r2SCAN+U run on Cr3YBa2O7 in Pmmm finished: mean phonon frequency (Ba) = 112 cm-1, mean phonon frequency (Y) = 166 cm-1, mean phonon frequency (Cr) = 277 cm-1, mean phonon frequency (O) = 388 cm-1
r2SCAN+rVV10 run on Cm AlGa3N4(010) [wurtzite (11-20)] on Pmc21 AlGaN2(100) [wurtzite (11-20)] finished: work of separation = 5.02 J/m², shortest distance across = 1.88 Å, interface dipole = 0.24 eV
r2SCAN run on double perovskite MnNiTl2O6, (1 0 0) facet finished: surface energy = 1.23 J/m²
PBEsol run on Bi2In2Zr3Hf5 in Imm2 finished: density of states within about 0.4 eV of the Fermi level = 0.771 states/eV per atom, energy of mixing from Hf4InBi and Zr4InBi in the Cmmm structure = 0.245 meV/atom
r2SCAN run on WV4 in R-3m, (0001) facet, 13.0 Å thick layer finished: theoretical band gap = 0.00 eV
r2SCAN+U run on Co3LiNa4O8 in C2/m finished: energy above hull = 22 meV/atom, density = 4.48 g/cm³
r2SCAN+U run on Cr2Zn2O7 in Cm finished: effective density of valence states at 300 K = 6.8e+19 per cm³, distance to the next valence band of its spin = 0.70 eV, distance to the valence top of the other spin = 1.16 eV
r2SCAN+rVV10 run on Sb28Te72 glass (remark: a learned potential made the glass) finished: density = 5.87 g/cm³
EAM (force field) run on alpha2-AlTi3, biaxially strained by -0.5% in the (11-20) plane finished: energy relative to the unstrained cell = 0.591 meV/atom, mean in-plane stress, positive in tension = -1.081 GPa
r2SCAN+rVV10 run on C10H14MgN4O8 in P-1 finished: formation energy = -0.61 eV per atom
r2SCAN run on NbP in I41md finished: thermal expansion at 300 K (a) = 5.2 ppm/K, thermal expansion at 300 K (b) = 5.2 ppm/K, thermal expansion at 300 K (c) = 6.1 ppm/K
r2SCAN+rVV10 run on Na6ICl5 in C2/m finished: electron density of states mass = 0.38 m_e, effective density of conduction states at 300 K = 5.9e+18 per cm³, distance to the next conduction band = 1.70 eV, hole mass = 2.6 m_e, hole density of states mass = 6.0 m_e, effective density of valence states at 300 K = 3.7e+20 per cm³
r2SCAN run on GaRhTiMg in F-43m finished: strongest Raman line = 209 cm-1, strongest Raman line percent of area = 97, strongest Raman line efficiency = 8800 ×10⁻⁹ per cm per sr, total Raman efficiency = 9000 ×10⁻⁹ per cm per sr, mean electronic permittivity = 21.55
r2SCAN run on KBiSO4Cl2 in P2_12_12_1 finished: shear modulus = 12.6 GPa, Young's modulus = 31.9 GPa, Poisson ratio = 0.27, density = 3.85 g/cm³, hydrostatic bulk modulus = 21.8 GPa, universal anisotropy index = 0.94
r2SCAN with HSE06 band edges run on MoIn2O6 in P4_2/mnm, F atom occupying an O lattice site, Wyckoff position 4f (0.28, 0.28, 0), growth conditions most favorable for the defect (remark: further charges may be stable; Its formation energy is below zero at every Fermi level, so either the crystal takes up this defect in bulk, or a competing phase that would limit it isn't listed) finished: formation energy with Fermi level in mid gap = -1.59 eV
r2SCAN+rVV10 run on CeNaSe4 in P4/nbm finished: mean Bader charge (Na) = 0.86 e, mean Bader charge (Ce) = 1.77 e, mean Bader charge (Se) = -0.66 e
r2SCAN run on MgRb2Cl4 in Pnma finished: volume = 37.8 Å³ per atom
r2SCAN+rVV10 run on tungsten (110)/zinc oxide (10−10) stack finished: spacing = 1.98 Å
r2SCAN run on PON in Cc finished: mean Bader basin volume (P) = 3.0 Å³, mean Bader basin volume (O) = 14.3 Å³, mean Bader basin volume (N) = 17.3 Å³
r2SCAN, harmonic run on Hf7CeO16 in Fm-3m finished: lowest optical phonon at Γ (negative if imaginary) by r2SCAN = -235 cm⁻¹, highest phonon at Γ without the LO shift by r2SCAN = 698 cm⁻¹, lowest phonon among the waves that double the cell (negative if imaginary) by r2SCAN = -123 cm⁻¹, most imaginary phonon (negative, or 0 if there is none) by r2SCAN = -235 cm⁻¹, top of the phonon spectrum by r2SCAN = 698 cm⁻¹
r2SCAN+rVV10 run on C4H8ClNO2S in P2_1/c finished: electrons per atom (filled shells, C 2p) = 2.7, band centre from the valence band top (filled shells, C 2p) = -4.97 eV, electrons per atom (filled shells, H 1s) = 0.5, band centre from the valence band top (filled shells, H 1s) = -5.86 eV, electrons per atom (filled shells, O 2p) = 4.8, band centre from the valence band top (filled shells, O 2p) = -4.36 eV
r2SCAN+rVV10 run on osmium diantimonide (010) with a lanthanum yttrium oxide (100) overlayer finished: work of separation = 0.83 J/m², shortest distance across = 2.09 Å, interface dipole = -0.86 eV
r2SCAN run on GeB3 in Imma finished: nearest neighbours (B–B) = 1.74 Å, nearest neighbours (Ge–B) = 2.02 Å
r2SCAN run on Sr4Nb2O9 in C2/c finished: energy above hull = 8 meV/atom, cohesive energy = 6.22 eV/atom, density = 5.26 g/cm³
r2SCAN run on CrB-type GaNd finished: plasma frequency = 2.94 eV, rms Fermi velocity = 3.29 ×10⁵ m/s, resistivity times mean free path = 20.4 ×10⁻¹⁶ Ω m², lowest plasma frequency = 2.64 eV, highest plasma frequency = 3.47 eV, resistivity times mean free path along best axis = 14.7 ×10⁻¹⁶ Ω m²
r2SCAN with spin–orbit coupling run on TaMgLaBaO6 in F-43m, p-type transport finished: highest power factor over relaxation time (300 K) = 39 ×10¹⁰ W/(m K² s), highest power factor over relaxation time (600 K) = 68 ×10¹⁰ W/(m K² s), highest power factor over relaxation time (900 K) = 81 ×10¹⁰ W/(m K² s)
r2SCAN run on AlTi3Zr3Hf in P3m1 finished: formation energy = -0.06 eV per atom
r2SCAN run on MoIrZn in P4mm finished: states at Fermi level with spin-orbit coupling = 0.38 per eV per atom
r2SCAN+rVV10 run on NiRe2O8 in P-3m1, +3% biaxial strain in the (0001) plane finished: lowest optical phonon at the zone centre (negative if imaginary) = 10.71 cm⁻¹
r2SCAN with spin–orbit coupling run on cubic BAs finished: undoped Seebeck coefficient (900 K) = -56 μV/K
HSE06 run on zinc-blende GaP, defect pair of a vacancy on the Ga sublattice and a Cd atom occupying a Ga lattice site (remark: Cd_Ga–v_Ga can rearrange into a lower defect; shallow levels aren't counted) finished: lowest stable charge = -4 e
r2SCAN with HSE06 band edges run on CuBaSF in P4/nmm, La atom occupying a Ba lattice site, in the growth environment that most promotes this defect (remark: further charges may be stable) finished: formation energy with Fermi level at valence band top (charge +1) = -0.38 eV